Calculated properties

KPrPdO3 in C2/m / r2SCAN / bulk over shear modulus 1.78 / longitudinal sound speed 4.92 km/s / transverse sound speed 2.79 km/s / mean sound speed 3.10 km/s / Debye temperature 368 K / minimum lattice thermal conductivity 0.93 W/(m K)
SrBaSi in Pnma, no. 62 / r2SCAN / elastic constant (C11) 35.2 GPa / elastic constant (C12) 15.9 GPa / elastic constant (C13) 14.5 GPa / elastic constant (C22) 44.5 GPa / elastic constant (C23) 14.5 GPa / elastic constant (C33) 45.7 GPa
Tl3Ge2Br2Cl5 in I4/mmm, no. 139 / r²SCAN+rVV10 shifted to the HSE06 gap / calculated onset above band gap 0.01 eV / onset of direct absorption at 10 per μm 2.46 eV / direct absorption at 589 nm 5.7 per μm / efficiency of an ideal solar cell 0.5 μm thick by direct absorption 28.3 %
Hf3CaRb2O8 in R3m, no. 160 / r2SCAN / cohesive energy with spin-orbit coupling 6.39 eV/atom
Sr2Pd6P3 in P-62m / r2SCAN / plasma frequency 2.75 eV / rms Fermi velocity 4.81 ×10⁵ m/s / resistivity times mean free path 32.2 ×10⁻¹⁶ Ω m² / lowest plasma frequency 2.50 eV / highest plasma frequency 3.20 eV / resistivity times mean free path along best axis 22.3 ×10⁻¹⁶ Ω m²
V2Cu2CaO8 in P21/c, no. 14 / r2SCAN / nearest neighbours (V–O) 1.67 Å / nearest neighbours (Cu–O) 1.90 Å / nearest neighbours (Ca–O) 2.30 Å
InAgHfMg in P4mm, no. 99 / r2SCAN / unscreened plasma energy of free electrons 4.64 eV / least unscreened plasma energy over polarisations 4.50 eV / lowest plasmon 11.72 eV / plasmonic quality −ε1/ε2 at 633 nm 0.01 / sunlight absorbed by an opaque piece 40 % / daylight through a 10 nm film 20 %
Sr2TeS in R-3m, no. 166, holes / r²SCAN with spin–orbit coupling / highest power factor over relaxation time (300 K) 2.9 ×10¹⁰ W/(m K² s) / highest power factor over relaxation time (600 K) 8.5 ×10¹⁰ W/(m K² s) / highest power factor over relaxation time (900 K) 18 ×10¹⁰ W/(m K² s)
InCu6NaO8 in Pm-3, no. 200 / r²SCAN+U / energy above hull 64 meV/atom / density 6.42 g/cm³
La2H4S in R-3m, no. 166, 300 K / r2SCAN / median free path (heat carriers) 43 nm / median speed (heat carriers) 2.7 km/s / median lifetime (heat carriers) 16 ps
BeCN2 in I-4m2, no. 119, (001) biaxial strain, ε_∥ = +4.5%, ε_⊥ = 0 / DD-r²SCANH / calculated smallest direct gap 6.645 eV
RbBaAsI6 in P312 / r²SCAN+rVV10 / nearest neighbours (As–I) 2.88 Å / nearest neighbours (Ba–I) 3.42 Å / nearest neighbours (Rb–I) 3.61 Å